DFT results

Within r²SCAN+rVV10, Rb2NaCeAt6 (Fm-3m) is found to have a magnetisation of 0.023 T.